DFT results

- Zn2NCl (Pna21): r2SCAN (remark: has imaginary modes) ε(0) 18.1
- BaMo2O2(P2O7)2 (P2_1/c): r2SCAN+U and HSE06 ε(0) 8.5
- Zn2GeSiN4 (I-4): r2SCAN+D3(BJ)-ATM ε(0) 9.5
- Lu2CuO4 (I4/mmm): r2SCAN and HSE06 ε(0) 28.8
- ZnGa2SiN4 (I-42m): r2SCAN+D3(BJ) ε(0) 9.4
- RbPN2 (Fd-3m): GAM ε(0) 13.4
- BiSiTe3 (R-3): r2SCAN and r2SCAN+rVV10 ε(0) 25.0
- delafossite YCuO2 (R-3m): r2SCAN+D3(BJ) ε(0) 10.2
- K2LiAlH6 (R-3m): r2SCAN ε(0) 7.7
- manganese niobium oxide MnNb2O6 (Pbcn): r2SCAN+U and HSE06 ε(0) 22.7 [expt.: static permittivity 22.4 (ceramic, microwave frequency)]
- scandium indium yttrium nitride ScIn2YN4 (Pmm2): SOGGA ε(0) 12.4
- NaRb2TlBr6 (R-3), on the lattice of NaRb2TlCl6: r2SCAN ε(0) 7.6